At the r2SCAN level, VFe2Sn3 (space group Cmmm) (remark: another spin order may be lower) shows a total magnetic moment of 6.27 μB/formula unit.
At the LDA (VWN) level, zinc-blende vanadium monosulfide (remark: another spin order may be lower) shows a magnetic moment of 2.20 μB/formula unit.
At the r2SCAN level, Mn4FeAl5 (space group #123) shows a magnetic moment per formula unit of 0.00 μB.
At the HSE06 level, LaAsO3 (space group P21/m) shows a total spin moment of 0.00 μB/formula unit.
At the r²SCAN+rVV10 level, CoCu3Al3 (space group #160) (remark: another spin order may be lower) shows a magnetic moment per formula unit of 1.08 μB.
At the r2SCAN level, Li2WTcO6 (space group R3) shows a magnetic moment of 0.00 μB per formula unit.
At the LDA level, Fe2PdNi (space group #123) shows a net magnetic moment of 6.42 μB/formula unit.
According to PBEsol, GdCu2 (space group #74) (remark: other calculations of this phase find no net moment) has a magnetic moment per formula unit of 7.18 μB.